- InAs/Al0.5Ga0.5As0.125Sb0.875 on InP(001): HSE06 + SOC barrier height for electrons going from InAs to Al0.5Ga0.5As0.125Sb0.875 1.12 eV, barrier height for holes going from InAs to Al0.5Ga0.5As0.125Sb0.875 -0.424 eV, theoretical band gap of InAs 0.319 eV, theoretical band gap of Al0.5Ga0.5As0.125Sb0.875 1.02 eV
- Ca2SiS8O28 (P21/c): r2SCAN meta-GGA volume per atom 13.3 Å³/atom
- MgHfO3 (R3c): r2SCAN, of the electrons alone, at long wavelengths linear birefringence 0.026, refraction index 1.959
- MgZnSe2 (Pmc21): r2SCAN+rVV10 compression modulus 58 GPa
- CsH2ICl8 (P-1, triclinic): r2SCAN+rVV10 effective electron mass at 5° to the [1−10] direction 0.72 m_0, effective electron mass at 6° to the [110] direction 3.7 m_0, electron m* at 4° relative to the a–b plane normal 16 m_0
- Li2CaThS4 (lithium calcium thorium sulfide) (P2/m, monoclinic): r2SCAN meta-GGA mh at 18° to the (100) plane normal 0.67 m_0, effective mass of holes in the b direction 3.2 m_0, m* of holes at 18° from the c-axis 3.5 m_0
- Sc2B2O4SeS (Cm), on the lattice of Y2B2O4SeS: DFT (PBEsol) theoretical electronic band gap 1.95 eV
- WAsO4 (Amm2, orthorhombic): DFT (PBEsol) (remark: doubtful: two programs disagree under PBEsol) volume per atom 15.7 Å³/atom
- Nb2C (niobium subcarbide) (P-3m1, trigonal): r2SCAN meta-GGA r.m.s. amplitude of thermal vibration of Nb along the c-axis at T = 298 K 0.051 angstrom, u_rms of Nb perpendicular to c at 298 K 0.054 angstrom, r.m.s. amplitude of thermal vibration of C along the c-axis at T = 298 K 0.064 angstrom, u_rms of C perpendicular to c at 298 K 0.060 angstrom
- ZnH2C4O4 (C2/c), electrons: r2SCAN + SOC thermopower at 900 K for a doping level of 1e+18 cm⁻³ -798 uV/K, thermopower at 900 K for a doping level of 1e+19 cm⁻³ -600 uV/K, thermopower at 900 K for a doping level of 1e+20 cm⁻³ -401 uV/K, thermopower at 900 K for a doping level of 1e+21 cm⁻³ -202 uV/K
- Rh3PdB2 (rhodium palladium boride) (Pm, monoclinic): r2SCAN meta-GGA real part of the dielectric function at 633 nm -4.0, Im(ε) at 633 nm 18
- Cs5CuO2Te (P4/mmm, tetragonal): DFT (PBEsol) Hill shear modulus 7.35 GPa, VRH Young's modulus 19.68 GPa, C11 34.89 GPa, C12 9.47 GPa, C13 14.27 GPa
- CrRhNi2 intermetallic (F222, orthorhombic), under biaxial strain of +1.2% in the (001) plane: MACE-MPA-0 (machine-learned potential) average in-plane stress (tensile positive) 3.530 GPa
- RaSrMn2O6 (radium strontium manganese oxide) (P6_3/mmc, hexagonal): r2SCAN+U average electron effective mass 2.20 m_0
- LaAl intermetallic (Cmcm, orthorhombic): r2SCAN+SOC heat of formation -0.47 eV per atom
- Ba5OS4 (I4, tetragonal): HSE06 hybrid DFT theoretical electronic band gap 3.25 eV